First-principles data

We ran revPBE on rhombohedral Ge2SSe (space group R-3m) and found that its unit cell volume (hexagonal axes) is 271.0 Å³, its number of formula units Z is 3 and its volume per atom is 22.58 Å³.